Crystal	Symmetry	Functional	Formation energy relative to the convex hull [meV atom⁻¹]	Cohesion energy [eV/atom]	DOS at E_F [per eV per atom]	Bare Sommerfeld coefficient [mJ/(mol K²)]	Calculated density [g/cm^3]	Formation energy E_f calculated with spin–orbit coupling (SOC) [eV/atom]
Sc3Ir2Cu	Cmmm, No. 65	r2SCAN meta-GGA	14	5.89	0.51	7.20	9.66	-0.843